Formula & Space group & System & Method & Remark & Result \\
\hline
yttrium copper silicide Y₃CuSi₂ & Pnma & - & r²SCAN & - & Y 4d partial density of states at the Fermi level per eV per Y atom 0.85; Cu 3d partial density of states at the Fermi level per eV per Cu atom 0.099; Si 3p partial density of states at the Fermi level per eV per Si atom 0.20 \\
Sc3MnC4 & Immm & - & r²SCAN & - & plasma frequency ωp 2.56 eV; Fermi-surface rms average of vF 3.51 ×10⁵ m/s; ρ0λ product 27.6 ×10⁻¹⁶ Ω m²; ħω_p,min 1.29 eV; ωp,max 3.03 eV; ρλ product along the best axis 19.1 ×10⁻¹⁶ Ω m² \\
lead technetium sulfide Pb₁₃TcS₁₄ & R3̄ & - & r²SCAN+rVV10 & - & cell volume per atom 25.5 Å³ per atom \\
AuGaO₅Si & Pmma & - & r²SCAN & - & ρ 6.21 g/cc; signed distance to the hull of all other phases (positive above) 68 meV/atom; E_coh 4.90 eV atom⁻¹ \\
CCaCu₂O₉Ra₄ & Amm2 & - & r²SCAN & - & effective mass of electrons along the crystallographic b axis 0.71 mₑ; electron mass parallel to the c-axis 0.75 mₑ \\
platinum tin oxide PtSnO₄ & I4₁md & free holes & HSE06 + spin-orbit coupling & - & thermopower S with 1e+18 carriers/cm³ at 900 K 826 uV/K; thermopower S with 1e+19 carriers/cm³ at 900 K 628 uV/K; thermopower S with 1e+20 carriers/cm³ at 900 K 430 uV/K; thermopower S with 1e+21 carriers/cm³ at 900 K 232 uV/K \\
AuBaSbTe₃(111̄) & P2₁/m & outermost layer Te, subsurface Ba, from the bulk band edges & r²SCAN+rVV10 & - & conduction band minimum below the vacuum level 3.52 eV \\
HN₁₃O₄Sc₁₈ & P4/mmm & - & r²SCAN & - & smallest principal plasma frequency ħω_p 3.54 eV; middle principal plasma frequency normalised by the highest 0.95; flat-surface solar absorptance 50 %; visible light transmission (VLT) at 200 nm film thickness 9 %; negative of the ratio of the real to the imaginary part of the permittivity at 555 nm 0.00; R(555 nm) 7 % \\
Tl2InGaI4 & P2/m & - & r²SCAN+rVV10 shifted to the HSE06 gap & - & long-wavelength refractive index 2.57; high-frequency relative permittivity 6.60; index of refraction n for 589 nm light 2.89; Δn(λ → ∞) 0.005; birefringence Δn at 589 nm 0.007; direct absorption onset at α = 1 μm⁻¹ 2.18 eV \\
C36 MgNi₂ & - & - & r²SCAN & - & optical absorption per unit volume of a small spherical particle in water between 400 and 700 nm 21 μm²/μm³; optical absorption per unit volume of a small spherical particle in water between 700 and 1350 nm 4.2 μm²/μm³ \\
Ag₂In₂SSe₃ & C2 & electrons as charge carriers & HSE06 + spin-orbit coupling & - & maximum S²σ/τ at 300 K 1.4 ×10¹⁰ W/(m K² s); maximum S²σ/τ at 600 K 3.8 ×10¹⁰ W/(m K² s); maximum S²σ/τ at 900 K 6.9 ×10¹⁰ W/(m K² s) \\
low-temperature 2H-barium manganite & - & - & r²SCAN+U & - & distance between the nearest manganese and oxygen atoms 1.90 angstrom; distance between the nearest barium and oxygen atoms 2.82 angstrom \\
CaNiAs & I41md & - & r²SCAN & - & ⟨ε2^inter⟩ (800–2500 nm) 14 \\
Ca-Y-Ga compound CaYGa₂ & Fm3̄m & - & r²SCAN & - & distance between the nearest calcium and gallium atoms 3.12 angstrom; distance between the nearest yttrium and gallium atoms 3.12 angstrom \\
YSc5N6 & C2/m & - & r²SCAN + spin-orbit coupling & The undoped crystal's own electrons and holes change the coefficient by 10 μV/K or more up to 10¹⁹ per cm³ at 600 K and up to 10²⁰ at 900 K, and the second set's often at heavier doping and lower temperature too. Those values, of which some even have their sign reversed, hang on the gap, and on giving electrons and holes the same relaxation time. r2SCAN usually makes a gap too narrow. HSE06 gives these bands a gap of 0.94 eV & undoped electrical conductivity over relaxation time along the best-conducting direction at 300 K 0.0021 ×10¹⁸ per Ω m s; undoped electrical conductivity over relaxation time along the best-conducting direction at 600 K 0.24 ×10¹⁸ per Ω m s; undoped electrical conductivity over relaxation time along the best-conducting direction at 900 K 1.5 ×10¹⁸ per Ω m s; undoped σ/τ along the second-best conducting axis at 300 K 0.0021 ×10¹⁸ per Ω m s; undoped σ/τ along the second-best conducting axis at 600 K 0.23 ×10¹⁸ per Ω m s; undoped σ/τ along the second-best conducting axis at 900 K 1.4 ×10¹⁸ per Ω m s \\
barium manganese arsenide & I4/mmm & at 300 K & r²SCAN & - & 3rd-order/2nd-order force ratio in percent for thermal displacements with classical statistics 20; % of heat-carrying phonon scattering from 4ph processes 14; wave-like tunneling share of κL in percent 2 \\